ScHf2Ir3 (P4/mmm) by DFT (PBEsol) => cell volume V (6 atoms) 100.6 Å³